First-principles data

Compound	Space group	Case	Theory	Remark	Result
AgAlSe4Si	I-4, No. 82	conduction electrons	r²SCAN + SOC	-	Seebeck coefficient at 600 K and a carrier concentration of 1e+18 cm⁻³ -471 μV K⁻¹; Seebeck coefficient at 600 K and a carrier concentration of 1e+19 cm⁻³ -283 μV K⁻¹; Seebeck coefficient at 600 K and a carrier concentration of 1e+20 cm⁻³ -150 μV K⁻¹; Seebeck coefficient at 600 K and a carrier concentration of 1e+21 cm⁻³ -83 μV K⁻¹
AuO	C2/c	holes	HSE06 + SOC	-	Seebeck coefficient at 600 K and a carrier concentration of 1e+18 cm⁻³ 36 μV K⁻¹; Seebeck coefficient at 600 K and a carrier concentration of 1e+19 cm⁻³ 47 μV K⁻¹; Seebeck coefficient at 600 K and a carrier concentration of 1e+20 cm⁻³ 123 μV K⁻¹; Seebeck coefficient at 600 K and a carrier concentration of 1e+21 cm⁻³ 72 μV K⁻¹
Al10MgO16	R3m, No. 160	p-type transport	r²SCAN + SOC	The holes are so heavy that they may hop rather than move in bands, which the calculation assumes	Seebeck coefficient at 600 K and a carrier concentration of 1e+18 cm⁻³ 784 μV K⁻¹; Seebeck coefficient at 600 K and a carrier concentration of 1e+19 cm⁻³ 585 μV K⁻¹; Seebeck coefficient at 600 K and a carrier concentration of 1e+20 cm⁻³ 386 μV K⁻¹; Seebeck coefficient at 600 K and a carrier concentration of 1e+21 cm⁻³ 185 μV K⁻¹
Al2O14P4Sr	P-1, No. 2	p-type transport	HSE06 + SOC	The holes are so heavy that they may hop rather than move in bands, which the calculation assumes	Seebeck coefficient at 600 K and a carrier concentration of 1e+18 cm⁻³ 797 μV K⁻¹; Seebeck coefficient at 600 K and a carrier concentration of 1e+19 cm⁻³ 599 μV K⁻¹; Seebeck coefficient at 600 K and a carrier concentration of 1e+20 cm⁻³ 400 μV K⁻¹; Seebeck coefficient at 600 K and a carrier concentration of 1e+21 cm⁻³ 204 μV K⁻¹
C10H26IKN2O6	P-1, No. 2	conduction electrons	r²SCAN + SOC	-	Seebeck coefficient at 600 K and a carrier concentration of 1e+18 cm⁻³ -756 μV K⁻¹; Seebeck coefficient at 600 K and a carrier concentration of 1e+19 cm⁻³ -558 μV K⁻¹; Seebeck coefficient at 600 K and a carrier concentration of 1e+20 cm⁻³ -360 μV K⁻¹; Seebeck coefficient at 600 K and a carrier concentration of 1e+21 cm⁻³ -165 μV K⁻¹
MgSO4·H2O	C2/c	electrons	r²SCAN + SOC	-	Seebeck coefficient at 600 K and a carrier concentration of 1e+18 cm⁻³ -497 μV K⁻¹; Seebeck coefficient at 600 K and a carrier concentration of 1e+19 cm⁻³ -301 μV K⁻¹; Seebeck coefficient at 600 K and a carrier concentration of 1e+20 cm⁻³ -126 μV K⁻¹
melilite-type Na2O7V2Zn	-	p-type transport	r²SCAN + SOC	-	Seebeck coefficient at 600 K and a carrier concentration of 1e+18 cm⁻³ 768 μV K⁻¹; Seebeck coefficient at 600 K and a carrier concentration of 1e+19 cm⁻³ 569 μV K⁻¹; Seebeck coefficient at 600 K and a carrier concentration of 1e+20 cm⁻³ 372 μV K⁻¹; Seebeck coefficient at 600 K and a carrier concentration of 1e+21 cm⁻³ 177 μV K⁻¹
Ge2K2O7Pb2	P-3, No. 147	conduction electrons	r²SCAN + SOC	-	Seebeck coefficient at 600 K and a carrier concentration of 1e+18 cm⁻³ -592 μV K⁻¹; Seebeck coefficient at 600 K and a carrier concentration of 1e+19 cm⁻³ -395 μV K⁻¹; Seebeck coefficient at 600 K and a carrier concentration of 1e+20 cm⁻³ -208 μV K⁻¹; Seebeck coefficient at 600 K and a carrier concentration of 1e+21 cm⁻³ -83 μV K⁻¹
boron nitride	P-6m2, No. 187	conduction electrons	HSE06 + SOC	-	Seebeck coefficient at 600 K and a carrier concentration of 1e+18 cm⁻³ -743 μV K⁻¹; Seebeck coefficient at 600 K and a carrier concentration of 1e+19 cm⁻³ -545 μV K⁻¹; Seebeck coefficient at 600 K and a carrier concentration of 1e+20 cm⁻³ -348 μV K⁻¹; Seebeck coefficient at 600 K and a carrier concentration of 1e+21 cm⁻³ -165 μV K⁻¹
HgMgP4Sn2	I-4, No. 82	conduction electrons	r²SCAN + SOC	-	Seebeck coefficient at 600 K and a carrier concentration of 1e+18 cm⁻³ -298 μV K⁻¹; Seebeck coefficient at 600 K and a carrier concentration of 1e+19 cm⁻³ -133 μV K⁻¹; Seebeck coefficient at 600 K and a carrier concentration of 1e+20 cm⁻³ -89 μV K⁻¹
MgSe2Zn	R3m, No. 160	p-type transport	HSE06 + SOC	-	Seebeck coefficient at 600 K and a carrier concentration of 1e+18 cm⁻³ 635 μV K⁻¹; Seebeck coefficient at 600 K and a carrier concentration of 1e+19 cm⁻³ 438 μV K⁻¹; Seebeck coefficient at 600 K and a carrier concentration of 1e+20 cm⁻³ 249 μV K⁻¹; Seebeck coefficient at 600 K and a carrier concentration of 1e+21 cm⁻³ 101 μV K⁻¹
O6ScY3	Cmc2_1, No. 36	p-type transport	r²SCAN + SOC	-	Seebeck coefficient at 600 K and a carrier concentration of 1e+18 cm⁻³ 743 μV K⁻¹; Seebeck coefficient at 600 K and a carrier concentration of 1e+19 cm⁻³ 544 μV K⁻¹; Seebeck coefficient at 600 K and a carrier concentration of 1e+20 cm⁻³ 346 μV K⁻¹; Seebeck coefficient at 600 K and a carrier concentration of 1e+21 cm⁻³ 155 μV K⁻¹
La3O8Re	Cmcm, No. 63	conduction electrons	r²SCAN + SOC	-	Seebeck coefficient at 600 K and a carrier concentration of 1e+18 cm⁻³ -732 μV K⁻¹; Seebeck coefficient at 600 K and a carrier concentration of 1e+19 cm⁻³ -534 μV K⁻¹; Seebeck coefficient at 600 K and a carrier concentration of 1e+20 cm⁻³ -335 μV K⁻¹; Seebeck coefficient at 600 K and a carrier concentration of 1e+21 cm⁻³ -139 μV K⁻¹
Ag2F6Pd	P4_2/mnm, No. 136	conduction electrons	HSE06 + SOC	-	Seebeck coefficient at 600 K and a carrier concentration of 1e+18 cm⁻³ -706 μV K⁻¹; Seebeck coefficient at 600 K and a carrier concentration of 1e+19 cm⁻³ -508 μV K⁻¹; Seebeck coefficient at 600 K and a carrier concentration of 1e+20 cm⁻³ -309 μV K⁻¹; Seebeck coefficient at 600 K and a carrier concentration of 1e+21 cm⁻³ -115 μV K⁻¹
Ca6Si2O	Fm-3m	electrons	HSE06 + SOC	-	Seebeck coefficient at 600 K and a carrier concentration of 1e+18 cm⁻³ -461 μV K⁻¹; Seebeck coefficient at 600 K and a carrier concentration of 1e+19 cm⁻³ -270 μV K⁻¹; Seebeck coefficient at 600 K and a carrier concentration of 1e+20 cm⁻³ -108 μV K⁻¹; Seebeck coefficient at 600 K and a carrier concentration of 1e+21 cm⁻³ -57 μV K⁻¹
diamond cubic elemental silicon	Fd-3m, No. 227	conduction electrons	HSE06 + SOC	-	Seebeck coefficient at 600 K and a carrier concentration of 1e+18 cm⁻³ -600 μV K⁻¹; Seebeck coefficient at 600 K and a carrier concentration of 1e+19 cm⁻³ -403 μV K⁻¹; Seebeck coefficient at 600 K and a carrier concentration of 1e+20 cm⁻³ -216 μV K⁻¹; Seebeck coefficient at 600 K and a carrier concentration of 1e+21 cm⁻³ -85 μV K⁻¹